First-principles data

crystal; symmetry; theory; magnetization M [μB/atom]
Cr3Li3O8Ti; No. 166; r2SCAN meta-GGA; 0.0